Calculated properties

PET-OMat-S (machine-learned potential) predicts that Mo2Ag3Co3 (Amm2) (+3% uniaxial strain along [010]) has an energy difference ΔE with respect to the unstrained lattice of 4.614 meV/atom and a longitudinal stress in uniaxial tension (+) or compression (−) of 2.983 GPa.
r2SCAN meta-GGA gives IrSi$_{3}$As$_{2}$ (P1) (remark: signs depend on the cell's orientation) a piezo constant e21 of 0.08 C/m2, a piezo constant e22 of -0.14 C/m2, a piezo constant e23 of 0.05 C/m2, a piezo constant e24 of 0.07 C/m2, a piezo constant e25 of 0.00 C/m2 and a piezo constant e26 of -0.05 C/m2.